Computed values

formula, symmetry, method, calculated least direct gap [eV], lab value
KSb5S8, "Pc, No. 7", AM05, 1.47, optical gap = 1.82 eV (crystalline)